Task: estimate the vdW-DF2 result for InBAl2Sb4 (I-4).
Answer: unit cell volume 485.7 Å³ and number of formula units Z 2

Task: estimate the r²SCAN result for AgSi (P2_1/m).
Answer: unit cell volume (Z = 2) 70.35 Å³

Q: What does GGA-PBEsol give for SrCaAg2Zn2Si4 (C222)?
A: The unit cell volume is 369.5 Å³ and the number of formula units Z is 2.

Q: What does MACE-MPA-0 (machine-learned potential) give for TaNb2Co8Al (Cm)?
A: The unit cell volume (Z = 2) is 298.2 Å³.

Q: What does r²SCAN give for CaPd2SiP (I4mm)?
A: The unit cell volume is 169.7 Å³, the number of formula units Z is 2 and the volume per atom is 16.97 Å³.

Q: What does GGA-PBEsol give for Cs2KRbTe2 (P-4m2)?
A: The unit cell volume is 313.8 Å³ and the number of atoms in the cell is 6.

Q: What does GGA-PBEsol give for MgIr2N6 (Cmmm)?
A: The unit cell volume is 404.6 Å³ and the number of formula units Z is 4.

Q: What does r²SCAN give for CaNiPd4 (P-6m2)?
A: The unit cell volume is 103.8 Å³ and the number of atoms in the cell is 6.

Q: What does SevenNet-l3i5 (machine-learned potential) give for Pb3Hf2ZrO9 (P4/mmm)?
A: The unit cell volume is 218.1 Å³, the number of atoms in the cell is 15 and the volume per atom is 14.54 Å³.

Task: estimate the r²SCAN result for PrCu4Al8 (I4/mmm).
Answer: unit cell volume 398.3 Å³ and number of atoms in the cell 26

Q: What does GGA-PBEsol give for HgZn3S3Te (R3m)?
A: The unit cell volume (hexagonal axes, 24 atoms) is 540.6 Å³ and the volume per atom is 22.53 Å³.

Task: estimate the PBE+D3(BJ) result for NaRbSn2I6 (P4/mmm).
Answer: unit cell volume (10 atoms) 492.0 Å³

Task: estimate the r2SCAN+rVV10 result for NaSbSe2 (Fd-3m).
Answer: unit cell volume 1617 Å³, number of atoms in the cell 64 and volume per atom 25.26 Å³

Task: estimate the OFR2 result for Mo (Im-3m).
Answer: unit cell volume (2 atoms) 30.88 Å³

Q: What does r2SCAN+rVV10 give for BiPtS3 (P-1)?
A: The unit cell volume is 1904 Å³ and the number of formula units Z is 16.

Q: What does r²SCAN give for Y2NiAl4Ge2 (I4/mmm)?
A: The unit cell volume (18 atoms) is 329.6 Å³.